DFT results

[r2SCAN] rhombohedral Ca₂GePd₃ [R3̄m, No. 166]: room-temperature resistivity = 13 uOhm cm
[r2SCAN] orthorhombic CuIrRuTa [Pmmm, No. 47]: room-temperature resistivity = 26 uOhm cm
[r2SCAN] hexagonal AlCu₇ [P6̄m2, No. 187]: room-temperature resistivity = 4 uOhm cm
[r2SCAN] orthorhombic Ge₆Ta₂W [C222, No. 21]: room-temperature resistivity = 46 uOhm cm
[r2SCAN] trigonal Ge₂LaNi₂Ta [P3̄m1, No. 164]: room-temperature resistivity = 69 uOhm cm
[r2SCAN] tetragonal PdPt₂Sc [P4/mmm, No. 123]: room-temperature resistivity = 16 uOhm cm
[r2SCAN] tetragonal In₄Sb₃Se [I4̄2m, No. 121]: room-temperature resistivity = 66 uOhm cm
[PBEsol] EuCo2Si2 [I4/mmm]: room-temperature resistivity = 13 uOhm cm